3C-BaOsO3 by r2SCAN meta-GGA -> least plasma energy over polarisations 0.54 eV, share of sunlight that a flat surface absorbs 57 %